Calculated properties

At the r2SCAN+U level, Fe2(HPO3)3 (P6_3/m) (at 300 K) shows a ρc_v of 1.98 MJ/(m³ K).
According to r²SCAN, Na3Mg2SbO6 (C2/m) has a magnitude of e²qQ/h at the Sb site of 38.9 MHz and a highest zero-field quadrupole resonance frequency of the Sb nuclei of 11.4 MHz.
At the r²SCAN level, TiRhP (P-62m) shows an average volume per atom of 14 Å3/atom.
According to HSE, NaRhSi2O6 (C2/c) has a calculated electronic band gap of 3.8 eV.